According to SevenNet-l3i5 (machine-learned potential), TaN in P-62m has a volume of the unit cell of 69.44 Å³ and a number of atoms in the cell of 6.
At the HSE06 level, monoclinic La3GeSeS in C2 shows a unit cell volume of 338.3 Å³, a number of formula units Z of 2 and a volume per atom of 28.19 Å³.
According to PBEsol, tetragonal Na3LiCl3Br in P4/mmm has a unit cell volume of 174.7 Å³, a number of formula units Z of 1 and a volume per atom of 21.83 Å³.
At the PBEsol level, Sc2RuZn2 in I4/mmm shows a unit cell volume (10 atoms) of 165.2 Å³.
At the SevenNet-l3i5 (machine-learned potential) level, rhombohedral Hf2VCr2N5 in R3m shows a unit cell volume (hexagonal axes) of 296.3 Å³ and a number of formula units Z of 3.
According to PET-OMat-S (machine-learned potential), Al5P4As in R3m has a unit cell volume (hexagonal axes, 30 atoms) of 641.7 Å³.
At the r2SCAN+rVV10 level, trigonal TiW2Se4Te2 in P3m1 shows a unit cell volume (9 atoms) of 208.8 Å³ and a volume per atom of 23.20 Å³.
According to PBEsol, tetragonal W2RuPt in I4/mmm has a unit cell volume of 118.0 Å³ and a number of formula units Z of 2.